Computed values

We ran r2SCAN + spin-orbit coupling on mobile holes (h⁺) in tetragonal InF in No. 129 (remark: The undoped crystal's own electrons and holes change the coefficient by 10 μV/K or more up to 10²¹ per cm³ at 300 K, up to 10²¹ at 600 K and up to 10²¹ at 900 K, and the second set's often at heavier doping and lower temperature too. Those values, of which some even have their sign reversed, hang on the overlap, and on giving electrons and holes the same relaxation time. r2SCAN can close a real gap. HSE06 gives these bands no gap) and found that its Seebeck coefficient S at T = 600 K and doping concentration 1e+18 cm⁻³ is -14 μV K⁻¹, its Seebeck coefficient S at T = 600 K and doping concentration 1e+19 cm⁻³ is -14 μV K⁻¹, its Seebeck coefficient S at T = 600 K and doping concentration 1e+20 cm⁻³ is -14 μV K⁻¹ and its Seebeck coefficient S at T = 600 K and doping concentration 1e+21 cm⁻³ is -4 μV K⁻¹.
When negative charge carriers (e⁻) in monoclinic ordered Ba0.5Sr0.25Ca0.25Te in No. 10 is calculated with HSE06 + spin-orbit coupling, the Seebeck coefficient S at T = 600 K and doping concentration 1e+18 cm⁻³ is -573 μV K⁻¹, the Seebeck coefficient S at T = 600 K and doping concentration 1e+19 cm⁻³ is -376 μV K⁻¹, the Seebeck coefficient S at T = 600 K and doping concentration 1e+20 cm⁻³ is -189 μV K⁻¹ and the Seebeck coefficient S at T = 600 K and doping concentration 1e+21 cm⁻³ is -59 μV K⁻¹.
When holes in ZrBeSi in P63/mmc is calculated with r2SCAN + spin-orbit coupling (remark: The undoped crystal's own electrons and holes change the coefficient by 10 μV/K or more up to 10²¹ per cm³ at 300 K, up to 10²¹ at 600 K and up to 10²¹ at 900 K, and the second set's often at heavier doping and lower temperature too. Those values, of which some even have their sign reversed, hang on the overlap, and on giving electrons and holes the same relaxation time. HSE06 gives these bands no gap), the Seebeck coefficient S at T = 600 K and doping concentration 1e+18 cm⁻³ is -15 μV K⁻¹, the Seebeck coefficient S at T = 600 K and doping concentration 1e+19 cm⁻³ is -14 μV K⁻¹, the Seebeck coefficient S at T = 600 K and doping concentration 1e+20 cm⁻³ is -9 μV K⁻¹ and the Seebeck coefficient S at T = 600 K and doping concentration 1e+21 cm⁻³ is 36 μV K⁻¹.
We ran HSE06 + spin-orbit coupling on negative charge carriers (e⁻) in monoclinic PdP2 in No. 15 and found that its Seebeck coefficient S at T = 600 K and doping concentration 1e+18 cm⁻³ is -533 μV K⁻¹, its Seebeck coefficient S at T = 600 K and doping concentration 1e+19 cm⁻³ is -339 μV K⁻¹, its Seebeck coefficient S at T = 600 K and doping concentration 1e+20 cm⁻³ is -173 μV K⁻¹ and its Seebeck coefficient S at T = 600 K and doping concentration 1e+21 cm⁻³ is -74 μV K⁻¹.
When electrons in ZnTa2O6 in C2/m is calculated with HSE06 + spin-orbit coupling, the Seebeck coefficient S at T = 600 K and doping concentration 1e+18 cm⁻³ is -817 μV K⁻¹, the Seebeck coefficient S at T = 600 K and doping concentration 1e+19 cm⁻³ is -618 μV K⁻¹, the Seebeck coefficient S at T = 600 K and doping concentration 1e+20 cm⁻³ is -420 μV K⁻¹ and the Seebeck coefficient S at T = 600 K and doping concentration 1e+21 cm⁻³ is -226 μV K⁻¹.
When negative charge carriers (e⁻) in trigonal SbTe in No. 164 is calculated with r2SCAN + spin-orbit coupling (remark: The undoped crystal's own electrons and holes change the coefficient by 10 μV/K or more up to 10¹⁹ per cm³ at 300 K, up to 10²⁰ at 600 K and up to 10²⁰ at 900 K, and the second set's often at heavier doping and lower temperature too. Those values, of which some even have their sign reversed, hang on the overlap, and on giving electrons and holes the same relaxation time. r2SCAN can close a real gap. HSE06 gives these bands no gap), the Seebeck coefficient S at T = 600 K and doping concentration 1e+18 cm⁻³ is 63 μV K⁻¹ and the Seebeck coefficient S at T = 600 K and doping concentration 1e+21 cm⁻³ is -71 μV K⁻¹.
When holes in CaMg5Se6 in C2/m is calculated with HSE06 + spin-orbit coupling, the Seebeck coefficient S at T = 600 K and doping concentration 1e+18 cm⁻³ is 632 μV K⁻¹, the Seebeck coefficient S at T = 600 K and doping concentration 1e+19 cm⁻³ is 434 μV K⁻¹, the Seebeck coefficient S at T = 600 K and doping concentration 1e+20 cm⁻³ is 243 μV K⁻¹ and the Seebeck coefficient S at T = 600 K and doping concentration 1e+21 cm⁻³ is 93 μV K⁻¹.
When negative charge carriers (e⁻) in cubic Zn3N2 in No. 206 is calculated with r2SCAN + spin-orbit coupling (remark: The undoped crystal's own electrons and holes change the coefficient by 10 μV/K or more up to 10¹⁸ per cm³ at 600 K and up to 10¹⁹ at 900 K, and the second set's often at heavier doping and lower temperature too. Those values hang on the gap, and on giving electrons and holes the same relaxation time. r2SCAN usually makes a gap too narrow. HSE06 gives these bands a gap of 0.93 eV), the Seebeck coefficient S at T = 600 K and doping concentration 1e+18 cm⁻³ is -96 μV K⁻¹ and the Seebeck coefficient S at T = 600 K and doping concentration 1e+19 cm⁻³ is -85 μV K⁻¹.